Calculated properties

r2SCAN+rVV10 shifted to the HSE06 gap predicts that C18H48GeSi4 in R3 has a refractive index at long wavelengths of 1.68, an electronic permittivity of 2.81, a refractive index at 589 nm of 1.70, a birefringence at long wavelengths of 0.003, a birefringence at 589 nm of 0.005 and a Abbe number of 36. r2SCAN shifted to the HSE06 gap predicts that LiCm5S8 in I-4 has a refractive index at long wavelengths of 2.73, an electronic permittivity of 7.43, a refractive index at 589 nm of 2.93, a birefringence at long wavelengths of 0.025, a birefringence at 589 nm of 0.025 and an onset of direct absorption at 1 per μm of 2.80 eV.